First-principles data

Crystal & Space group & System & Theory & Result \\
\hline
tetragonal AgNaC$_{2}$ & P4/mmm & - & HSE06 & V/N 19.1 Å³ per atom \\
tetragonal SnCa$_{2}$As$_{2}$ & P4/mbm & - & r2SCAN+rVV10 & wavelength of the dip in R(λ) 580 nm; dip reflectance 38 % \\
Zr2Ni2Pd2InAl & P-4m2 & - & r²SCAN & ratio of absorption cross-section to particle volume for a small sphere suspended in water at wavelengths of 400 to 700 nm 15 μm²/μm³; ratio of absorption cross-section to particle volume for a small sphere suspended in water at wavelengths of 700 to 1350 nm 8.9 μm²/μm³ \\
monoclinic BiTeO$_{4}$ & C2 & p-type transport & HSE06 + spin-orbit coupling & (S²σ/τ)_max at T = 300 K 14 ×10¹⁰ W/(m K² s); (S²σ/τ)_max at T = 600 K 20 ×10¹⁰ W/(m K² s); (S²σ/τ)_max at T = 900 K 23 ×10¹⁰ W/(m K² s) \\